## Mo3SiC (Cmcm, no. 63)
r²SCAN results
conventional cell volume: 259.2 Å³
number of atoms in the cell: 20

## Bi2ZnO4 (Ccce, no. 68)
r²SCAN+D4 results
cell volume (Z = 4): 442.4 Å³
volume per atom: 15.80 Å³

## cesium azide (R-3m, no. 166)
LDA results
conventional cell volume (hexagonal axes): 297.2 Å³
number of atoms in the cell: 12
volume per atom: 24.77 Å³

## Ag2CdGeTe2Se2 (C2, no. 5)
LDA results
unit cell volume: 440.0 Å³
number of atoms in the cell: 16